Simulation summary

Experimentally, PbCN2 (Pnma) has a density of 6.6 g/cm³ (293 K). According to r²SCAN+rVV10, PbCN$_2$ (lead cyanamide) (C2/m) has a ρ of 6.34 g/cm3, an E$_{compound}$ − E$_{competing}$ phases of 66 meV atom⁻¹ and a cohesive energy per atom of 5.06 eV per atom.